Computed values

When strontium iron silicide (SrFe₃Si₂) in No. 194 is calculated with r2SCAN meta-GGA, the Fe 3d PDOS per atom integrated over occupied states is 6.9, the mean energy of the filled iron 3d states measured from the Fermi level is -2.47 eV, the Si 3p PDOS per atom integrated over occupied states is 3.4 and the mean energy of the filled silicon 3p states measured from the Fermi level is -3.21 eV.
We ran r2SCAN + SOC on n-type conduction in selenium monosulfide in No. 5 and found that its S at carrier concentration 1e+18 cm⁻³ and T = 900 K is -711 μV/K, its S at carrier concentration 1e+19 cm⁻³ and T = 900 K is -514 μV/K, its S at carrier concentration 1e+20 cm⁻³ and T = 900 K is -320 μV/K and its S at carrier concentration 1e+21 cm⁻³ and T = 900 K is -148 μV/K.
When BiAlV2O8 in P-3m1 is calculated with r2SCAN meta-GGA, the energy separation between the two highest valence bands is 0.08 eV.
We ran HSE06 hybrid DFT on Zn₃(PO₄)₂·8H₂O in No. 12 and found that its computed VBM–CBM gap is 6.19 eV.
We ran r2SCAN meta-GGA on the Vac_Cu⁰ defect in copper rhodium oxide (CuRh₂O₄) in No. 141 (under copper-rich conditions) and found that its formation energy E_f is 1.54 eV.
We ran PET-OMat-S (machine-learned potential) on Ag7Cu2Sn3 in P3m1 and found that its atomic volume is 19.1 A^3/atom.
When Zr2RhIr3Si4 in P-4m2 is calculated with r2SCAN meta-GGA, the free-carrier plasma energy without interband screening is 3.72 eV, the smallest principal value of unscreened ħω_p is 2.51 eV, the lowest plasmon energy is 21.48 eV, the solar-weighted absorptance of an optically thick sample is 48 %, the T_lum (film thickness 10 nm) is 24 % and the hyperbolic bandwidth is 0.00 eV.
When RbKBeH4 in Cmcm is calculated with r2SCAN meta-GGA, the size of the K NMR quadrupolar coupling CQ is 4.03 MHz, the highest NQR transition frequency for K is 2.03 MHz, the principal EFG component Vzz at the Be site is -0.045 ×10²¹ V/m², the η of the EFG at Be is 0.86, the size of the Be NMR quadrupolar coupling CQ is 0.058 MHz and the highest NQR transition frequency for Be is 0.032 MHz.
We ran r2SCAN meta-GGA on LiPb₂TeO₆ in No. 148 and found that its atomic volume is 12.8 A^3/atom.
We ran r2SCAN meta-GGA on YGeSb in Cmcm and found that its Y 4d PDOS at EF (states/eV/Y atom) is 0.30, its Ge 4s PDOS at EF (states/eV/Ge atom) is 0.009, its Ge 4p PDOS at EF (states/eV/Ge atom) is 0.16, its Sb 5s PDOS at EF (states/eV/Sb atom) is 0.049 and its Sb 5p PDOS at EF (states/eV/Sb atom) is 0.21.
When the F_O defect in yttrium scandate in No. 73 (16f site at (0.11, 0.15, 0.87)) is calculated with r2SCAN with HSE06 band edges, the zero-phonon transition energy for hole capture by the q = 0 defect is 4.60 eV, the reorganization energy for hole capture by the q = 0 defect is 1.20 eV, the average phonon energy for hole capture in charge state 0 is 53 meV, the lower-bound estimate of the Huang–Rhys parameter S for hole trapping in charge state 0 is 22.5, the classical energy barrier for hole capture by multiphonon emission at charge 0 is 2.40 eV and the PL band maximum ħω_max for radiative capture of a VBM hole in charge state 0 is 3.40 eV.
We ran HSE06+BSE on PbBF₅ in No. 31 (in the unit cell of BaBF₅) and found that its ground-state direct-exciton binding energy is 1.643 eV, its spectral position of the lowest-energy bright exciton is 5.384 eV, its strong-absorption onset (α = 10 μm⁻¹) is 5.187 eV, its reflectance R at λ = 589 nm is 7.416 % and its n at 589 nm is 1.748.